DFT results

MoCr4 (space group I4/m), (100) face, 12.9 Å film | r2SCAN+rVV10 | density of states within about 0.2 eV of the Fermi energy: 0.776 states/eV per atom
LaP (space group Fm-3m), on the lattice of AmP | LDA | density of states within about 0.2 eV of the Fermi energy: 0.174 states/eV per atom | Fermi velocity averaged over the Fermi surface: 3.898 10⁵ m/s
Ti4Fe5Ga (space group P4/mmm) | TPSS | density of states within about 0.2 eV of the Fermi energy: 0.339 states/eV per atom
Bi3Se4 (space group R-3m), at 1 GPa | rev-vdW-DF2 | density of states within about 0.2 eV of the Fermi energy: 0.421 states/eV per atom
InGa4PSb4 (space group R3m) | WC | density of states within about 0.2 eV of the Fermi energy: 0.065 states/eV per atom
AgNi7 (space group P4/mmm) | vdW-DF-cx | density of states within about 0.2 eV of the Fermi energy: 1.552 states/eV per atom | near-EF spin polarization: -76.75 % | maximum atom-resolved spin moment: 0.637 μB
cubic Laves phase NbCr2, -0.8% uniaxial strain along [001] | PBEsol | density of states within about 0.2 eV of the Fermi energy: 1.159 states/eV per atom | E_strained − E_unstrained: 0.425 meV per atom | uniaxial stress (tension positive): -1.254 GPa
YAs (space group Pm-3m), on the lattice of YSb | rMS-RPBEl | density of states within about 0.2 eV of the Fermi energy: 0.446 states/eV per atom
Y5CuIn4 (space group P4/mmm), (110) face, 4.9 Å film | PBEsol | density of states within about 0.2 eV of the Fermi energy: 0.936 states/eV per atom
Ta2NbW2V4 (space group C2/m) | PBEsol | density of states within about 0.2 eV of the Fermi energy: 1.257 states/eV per atom
Ti4Nb4Zn (space group I4/mmm), (100) face, 14.0 Å film | r2SCAN+rVV10 | density of states within about 0.2 eV of the Fermi energy: 1.211 states/eV per atom
GdCu2Ge2 (space group I4/mmm), (100) face, 4.0 Å film | r2SCAN (remark: doubtful) | density of states within about 0.2 eV of the Fermi energy: 0.309 states/eV per atom
Ti2MoPd (space group P4/mmm) | PBEsol | density of states within about 0.2 eV of the Fermi energy: 0.683 states/eV per atom | Fermi velocity averaged over the Fermi surface: 3.249 10⁵ m/s | shear modulus (VRH average): 52.23 GPa | Hill-averaged Young's modulus: 142.8 GPa | C11: 268.0 GPa | C12: 157.1 GPa
Sc2HfNbO (space group P4/mmm) | PBEsol | density of states within about 0.2 eV of the Fermi energy: 0.761 states/eV per atom | shear modulus (VRH average): 71.20 GPa | Hill-averaged Young's modulus: 181.1 GPa | C11: 199.6 GPa | C12: 98.51 GPa | C13: 97.47 GPa
Ti2VSi2Ge (space group Cmmm) | r2SCAN+SOC | density of states within about 0.2 eV of the Fermi energy: 0.556 states/eV per atom
BP (space group P-6m2) | r2SCAN | density of states within about 0.2 eV of the Fermi energy: 0.276 states/eV per atom | Fermi velocity averaged over the Fermi surface: 15.40 10⁵ m/s | energy relative to zinc blende: 1481 meV per atom